Y2ScInN4 (Cmmm); GGA-PBEsol; m$_{h}$* (harmonic average over directions): 0.367 mₑ; Voigt–Reuss–Hill shear modulus: 116.5 GPa; Hill-averaged Young's modulus: 286.6 GPa; ν (Hill average): 0.230; longitudinal acoustic velocity (polycrystalline average): 7.322 km/s